First-principles data

r²SCAN predicts that CGeSi4 (#156) has a cell volume V (12 atoms) of 207.2 Å³ and a volume per atom of 17.27 Å³.
LDA predicts that F3FeNa (#63) has a cell volume V (Z = 4) of 214.8 Å³.
MACE-MPA-0 (machine-learned potential) gives La2Sr (#139) a cell volume V (6 atoms) of 251.6 Å³.
r2SCAN+rVV10 predicts that Cs2F6LuTl (#225) has a cell volume V of 860.4 Å³ and a number of formula units Z of 4.
PBE+U predicts that Al3Eu5Ga2Sn (#187) has a cell volume V (Z = 1) of 300.1 Å³.
r²SCAN gives AlNTi2 MAX phase a cell volume V of 104.5 Å³ and a number of formula units Z of 2.
r²SCAN gives Zr5BrCl3 (P3m1) a cell volume V (Z = 1) of 215.5 Å³.
BEEF-vdW predicts that AuCuSe4SnZn (#82) has a cell volume V (Z = 2) of 417.7 Å³.
GGA-PBEsol gives Se4VZr (#123) a cell volume V (Z = 1) of 126.8 Å³ and a volume per atom of 21.14 Å³.
r2SCAN+rVV10 predicts that Li2FeO4 (Fd-3m) has a cell volume V of 524.7 Å³ and a number of atoms in the cell of 56.
GGA-PBE predicts that Ca5Cr2Hg (#72) has a cell volume V of 993.9 Å³ and a number of atoms in the cell of 32.
r2SCAN+rVV10 gives CsMoTc2As3 (P21/m) a cell volume V (14 atoms) of 353.6 Å³ and a volume per atom of 25.26 Å³.